Simulation summary

* Al1 Au4 Cu1 [Cmmm, No. 65]: optB86b-vdW density of states within about 0.2 eV of the Fermi energy 0.310 states/eV per atom
* Ag3 Ca1 Ga2 [Cmmm, No. 65], +2% biaxial strain in the (001) plane: PBEsol density of states within about 0.2 eV of the Fermi energy 0.364 states/eV per atom, average in-plane stress (tensile positive) 2.459 GPa
* Au2 Pd1 [C2/m, No. 12]: PBEsol density of states within about 0.2 eV of the Fermi energy 0.376 states/eV per atom
* Al1 Co3 Sc2 [R-3m, No. 166]: PBEsol density of states within about 0.2 eV of the Fermi energy 1.202 states/eV per atom